Simulation summary

- MgPt/Al2O3: r2SCAN (remark: a learned potential made the glass; this method failed a lab check: effective work function on HfO₂) effective metal work function 3.790 eV
- Be3Al/SiO2: r2SCAN (remark: a learned potential made the glass) effective metal work function 3.83 eV, work function Φ of the detached electrode 4.20 eV, work per unit area to separate the interface without relaxation 1.20 J m⁻²